DFT results

According to r2SCAN+U, CsFe3(SeO3)2F6 [P-3m1] has a number of electrons in occupied 5p states per Cs atom of 6.0, an occupied Cs 5p band centre relative to the VBM of -5.34 eV, a number of electrons in occupied 3d states per Fe atom of 5.6, an occupied Fe 3d band centre relative to the VBM of -5.83 eV, a number of electrons in occupied 4p states per Se atom of 2.1 and an occupied Se 4p band centre relative to the VBM of -4.39 eV.
At the r²SCAN level, GeSi5 [Imm2, orthorhombic] (2 GPa) shows a lowest Γ-point phonon frequency excluding acoustic modes (imaginary reported as negative) of 122.7 cm^-1, a mean phonon thermal conductivity κph at a temperature of 300 K of 67.40 W/(m K) and a lattice thermal conductivity (κxx + κyy + κzz)/3 at 300 K with one isotope per element of 74.55 W/(m K).
At the r²SCAN level, Mn2Pd3Pt4 [C2/m] shows a maximum spin moment within an atomic sphere of 4.10 μB.
At the PBEsol level, BiSbO4 [Cmc21, orthorhombic] shows a VRH shear modulus G of 64.06 GPa, a VRH Young's modulus of 159.4 GPa, a Poisson's ratio (Hill) of 0.245, a polycrystalline longitudinal sound velocity of 4.809 km/s and a S-wave velocity of the polycrystalline material of 2.797 km/s.
At the PBEsol level, WMnCaO6 [P312, trigonal] shows a formation energy per atom of -2.4 eV atom⁻¹.
At the r²SCAN level, SnZnBa [P63/mmc, hexagonal] shows an average Bader volume per Ba atom of 30.0 Å3, an average Bader volume per Zn atom of 24.3 Å3 and an average Bader volume per Sn atom of 40.8 Å3.
According to r2SCAN+rVV10, Nd2K3SbTe6 [C2/m, monoclinic] has a density of states effective mass for electrons of 3.3 mₑ, a NC (300 K) of 1.5e+20 per cm³, an energy separation to the next conduction band of 0.06 eV, an effective mass (holes) of 1.5 mₑ, a density-of-states mass md* for holes of 5.1 mₑ and an effective DOS Nv (T = 300 K) of 2.9e+20 per cm³.
According to r2SCAN+rVV10, Sn6TeSe3S2 [C2/m] has a stiffness coefficient c44 of 47.6 GPa, a stiffness coefficient c55 of 15.6 GPa, a stiffness coefficient c66 of 17.1 GPa, a stiffness coefficient c15 of 17.3 GPa, a stiffness coefficient c25 of 1.6 GPa and a stiffness coefficient c35 of 0.7 GPa.
At the HSE06 level, GaBi25O39 [P1, triclinic] shows a computed fundamental gap including spin–orbit effects of 3.15 eV.
According to r²SCAN, Al6ZnAg5 [C2/m, monoclinic] has a number of electrons in occupied 4d states per Ag atom of 9.8, an Ag 4d-band center vs. EF (occupied states) of -5.77 eV, a number of electrons in occupied 3d states per Zn atom of 10, a Zn 3d-band center vs. EF (occupied states) of -7.95 eV, a number of electrons in occupied 3p states per Al atom of 2.4 and an Al 3p-band center vs. EF (occupied states) of -4.09 eV.
According to PET-MAD-S 1.6 (machine-learned potential), NaK2I3 [I4/mmm] has a lowest Γ-point phonon frequency excluding acoustic modes (imaginary reported as negative) of 29.66 cm^-1.
According to r²SCAN, Ga4ZnCa5 [P4/mmm, tetragonal] has a CIELAB lightness L* of 82, a CIE 1976 a* coordinate of 5, a b* value of 5 and a C*ab of 8.
According to PET-OMAD-S (machine-learned potential), a neutral Hf-on-Sc antisite in Zr2HfScN4 [P2/m, monoclinic] (32-atom supercell, elemental reference states) has a formation enthalpy of 0.5 eV.
According to r2SCAN+U shifted to the HSE06 gap, CrK2CsO4 [I-42m, tetragonal] has a static index of refraction (electronic only) of 1.72, an ion-clamped dielectric constant of 2.97, an optical constant n at 589 nm of 1.76, a Δn(λ → ∞) of 0.011, a birefringence Δn at 589 nm of 0.010 and a direct absorption edge (α = 1 μm⁻¹) of 2.58 eV.
According to r2SCAN+rVV10, a-Si0.37Ti0.32Nb0.31O2.155 (remark: a learned potential made the glass; this method failed its lab check; its conductivities tend to be low) has a κAF at 300 K of 0.846 W/(m K) and a thermal diffusivity at 300 K of 0.411 mm²/s.
According to r2SCAN+rVV10, Rb4PoO [Cmcm, orthorhombic] has a hull distance of 16 meV per atom, a cohesion energy of 2.55 eV atom⁻¹, a mass per unit volume of 4.32 g/cm3 and a formation enthalpy with spin-orbit coupling of -1.081 eV atom⁻¹.
According to r2SCAN shifted to the HSE06 gap, AgRa2F6 [Cmce, orthorhombic] has a static index of refraction (electronic only) of 1.71, an ion-clamped dielectric constant of 2.91, an optical constant n at 589 nm of 1.79, a Δn(λ → ∞) of 0.068, a birefringence Δn at 589 nm of 0.155 and an Abbe value of 6.1.
At the r²SCAN level, PuZn2 [Fd-3m] shows a net magnetization of 1.9 Bohr magnetons per atom.
According to r²SCAN, YZn [Pnma] has a stiffness coefficient c44 of 43.7 GPa, a stiffness coefficient c55 of 18.1 GPa and a stiffness coefficient c66 of 52.0 GPa.
According to r2SCAN with HSE06 band edges, a native Ga interstitial in ordered In0.25Ga0.75N [P-43m, cubic] (chemical potentials set by the host's decomposition products) (remark: further charges may be stable) has a formation energy in the +2 charge state with the Fermi level at the valence band maximum of 2.24 eV, a formation energy in the +1 charge state with the Fermi level at the valence band maximum of 4.32 eV and a formation energy in the 0 charge state with the Fermi level at the valence band maximum of 6.45 eV.
According to r²SCAN, Ru3Tc [P-6m2, hexagonal] has a net magnetization of 0.0 Bohr magnetons per atom.
According to HSE06, Al7N2P4As [R3m] has an effective mass of electrons of 0.20 mₑ.
At the r²SCAN level, AlCu2AgSe4 [I-42m, tetragonal] shows an Ag 4d projected DOS at the Fermi level (states/eV per Ag atom) of 0.43, a Cu 3d projected DOS at the Fermi level (states/eV per Cu atom) of 0.84, an Al 3p projected DOS at the Fermi level (states/eV per Al atom) of 0.068 and a Se 4p projected DOS at the Fermi level (states/eV per Se atom) of 1.00.
According to HSE06, Ca6S5 [C2/m, monoclinic] has an ion-clamped dielectric constant of 6.05, a refractive index (RI) of 2.46, a birefringence of 0.019, a R (below Eg) of 0.178 and an electronic polarisability of 40.7 Å³ per formula unit.